## Sc$_7$B$_2$N$_5$H$_2$ [P3m1]
r²SCAN results
unit cell volume: 170.4 Å³
number of formula units Z: 1

## V$_2$AlO$_4$ [Fd$\bar{3}$m]
SevenNet-l3i5 (machine-learned potential) results
unit cell volume: 593.7 Å³
number of formula units Z: 8